We ran r²SCAN on Y3CuZn2 in No. 65 and found that its energy above hull is 11 meV/atom, its cohesive energy is 3.53 eV/atom, its states at Fermi level is 0.79 per eV per atom, its unenhanced Sommerfeld coefficient is 11.16 mJ/(mol K²) and its density is 5.80 g/cm³.

When HfMoSi2C4 in No. 156 (+2% isotropic strain within the (0001) plane) is calculated with PBEsol+DMFT, the electronic heat capacity coefficient γ is 7.600 mJ/(mol K²).

When Co4Si5 in No. 11 is calculated with r²SCAN, the energy above hull is 90 meV/atom, the cohesive energy is 5.06 eV/atom, the states at Fermi level is 0.19 per eV per atom, the unenhanced Sommerfeld coefficient is 4.14 mJ/(mol K²) and the density is 5.85 g/cm³.

We ran r²SCAN on SrAu3Al3 in No. 59 and found that its energy above hull is 15 meV/atom, its cohesive energy is 3.90 eV/atom, its states at Fermi level is 0.28 per eV per atom, its unenhanced Sommerfeld coefficient is 4.69 mJ/(mol K²), its density is 9.15 g/cm³ and its formation energy with spin-orbit coupling is -0.666 eV/atom.

We ran r²SCAN+rVV10 on amorphous La78Ta14Zr8 oxide (remark: a learned potential made the glass) and found that its vibrational entropy at 300 K is 3.03 k_B per atom and its zero-point energy is 53.5 meV/atom.

When ZrCuAl in No. 44 is calculated with r²SCAN, the energy above hull is 48 meV/atom, the cohesive energy is 4.82 eV/atom, the states at Fermi level is 0.57 per eV per atom, the unenhanced Sommerfeld coefficient is 4.05 mJ/(mol K²) and the density is 6.00 g/cm³.

We ran r²SCAN on Zr2PtSi in No. 38 and found that its energy above hull is 77 meV/atom, its cohesive energy is 6.45 eV/atom, its states at Fermi level is 0.88 per eV per atom, its unenhanced Sommerfeld coefficient is 8.32 mJ/(mol K²), its density is 8.95 g/cm³ and its formation energy with spin-orbit coupling is -1.025 eV/atom.

We ran r²SCAN on BaGaAlO4 in C2 and found that its vibrational entropy (50 K) is 18.9 J/(mol K), its vibrational entropy (100 K) is 50.4 J/(mol K), its vibrational entropy (200 K) is 108.5 J/(mol K), its vibrational entropy (298 K) is 155.4 J/(mol K), its vibrational entropy (600 K) is 258.3 J/(mol K) and its vibrational entropy (1000 K) is 342.3 J/(mol K).

When PdAl in R-3 is calculated with r²SCAN, the energy above hull is 6 meV/atom, the cohesive energy is 4.77 eV/atom, the states at Fermi level is 0.21 per eV per atom, the unenhanced Sommerfeld coefficient is 0.98 mJ/(mol K²) and the density is 7.73 g/cm³. In experiments on it, the density is 7.75 g/cm³ (rhombohedral, 298 K, X-ray density, X-ray diffraction).

We ran r²SCAN+rVV10 on SrLa2MgN in No. 123 and found that its energy above hull is 91 meV/atom, its cohesive energy is 4.01 eV/atom, its states at Fermi level is 1.03 per eV per atom, its unenhanced Sommerfeld coefficient is 12.10 mJ/(mol K²) and its density is 4.71 g/cm³.

We ran r²SCAN on Zn4O3S in No. 121 and found that its vibrational entropy (50 K) is 16.8 J/(mol K), its vibrational entropy (100 K) is 55.2 J/(mol K), its vibrational entropy (200 K) is 131.2 J/(mol K), its vibrational entropy (298 K) is 192.0 J/(mol K), its vibrational entropy (600 K) is 318.4 J/(mol K) and its vibrational entropy (1000 K) is 416.8 J/(mol K).

When Ca4AsNTe in Cmcm is calculated with r²SCAN+rVV10, the isochoric heat capacity (50 K) is 51.8 J/(mol K), the isochoric heat capacity (100 K) is 104.3 J/(mol K), the isochoric heat capacity (200 K) is 145.6 J/(mol K), the isochoric heat capacity (298 K) is 159.6 J/(mol K), the isochoric heat capacity (600 K) is 170.8 J/(mol K) and the isochoric heat capacity (1000 K) is 172.9 J/(mol K).